Simulation summary

1. Nd2TiO5 (#62): r2SCAN meta-GGA ΔEf -3.63 eV/atom
2. Rh3Ga3Ge4 (#229): r2SCAN meta-GGA ΔEf -0.45 eV/atom
3. AlPSe4 (#82): DFT (PBEsol) ΔEf -0.35 eV/atom
4. Cs2CrSnBr6 (#123): r2SCAN+rVV10 ΔEf -1.39 eV/atom
5. CsHBr2Cl2 (#12): vdW-DF-cx ΔEf -0.94 eV/atom
6. Li2MgAu3 (#164): r2SCAN meta-GGA ΔEf -0.56 eV/atom
7. Sb2Se2Te (#160): DFT-LDA ΔEf -0.24 eV/atom
8. MnTiN2 (P63mc): r2SCAN meta-GGA ΔEf -1.22 eV/atom
9. Zr2Nb4C3N3 (P3m1): MACE-MPA-0 (machine-learned potential) ΔEf -0.93 eV/atom
10. NbRuPtCu (#99): PET-MAD-S 1.6 (machine-learned potential) ΔEf -0.35 eV/atom
11. B2AsSb (#115): rSCAN ΔEf 0.18 eV/atom
12. ordered CsGa0.5Al0.5H2 (#51): r2SCAN meta-GGA ΔEf -0.28 eV/atom